Computed values

Compound & Symmetry & Theory & Result \\
\hline
trigonal Cr2MgN3 & P-3m1 & r²SCAN & cell volume 54.24 Å³; number of formula units Z 1; volume per atom 9.040 Å³ \\
rhombohedral Al3Ga2P5 & R3m & GGA-PBEsol & cell volume (hexagonal axes) 609.8 Å³; number of formula units Z 3 \\
orthorhombic WTi3N6 & Fdd2 & r²SCAN & cell volume 892.8 Å³; number of formula units Z 8; volume per atom 11.16 Å³ \\
NiAs-type ZrTe & P6_3/mmc & MACE-MPA-0 (machine-learned potential) & cell volume 96.03 Å³; number of formula units Z 2 \\
orthorhombic Al2Au3Co3 & Fmmm & EAM (force field) & cell volume (32 atoms) 470.1 Å³ \\
BaSrAuSb & F-43m & TM & cell volume 510.1 Å³; number of formula units Z 4; volume per atom 31.88 Å³ \\
LaMn2Si2 & I4/mmm & PET-OMat-S (machine-learned potential) & cell volume 170.6 Å³; number of formula units Z 2 \\
CrRuSbO6 & P42nm & r2SCAN+U & cell volume (18 atoms) 193.3 Å³ \\
orthorhombic SnCdCu2Te4 & Aem2 & r2SCAN+SOC & cell volume (Z = 4) 975.0 Å³ \\
hexagonal TiO & P-6m2 & GGA-PBEsol & cell volume (Z = 1) 18.85 Å³ \\
Mo2TiSe6 & C2/m & rev-vdW-DF2 & cell volume (18 atoms) 388.1 Å³; volume per atom 21.56 Å³ \\
orthorhombic InPtEu & Pnma & r²SCAN & cell volume 280.3 Å³; number of atoms in the cell 12 \\
CuAu-ordered GaCuS2 & - & r²SCAN & cell volume 74.23 Å³; number of atoms in the cell 4 \\
ZnTe & - & PET-OMAD-S (machine-learned potential) & cell volume (8 atoms) 224.1 Å³ \\
B2 RhMn & - & r²SCAN & cell volume 27.94 Å³; number of formula units Z 1; volume per atom 13.97 Å³ \\
tetragonal V2NaH6 & P4/mmm & r²SCAN & cell volume (9 atoms) 93.87 Å³; volume per atom 10.43 Å³ \\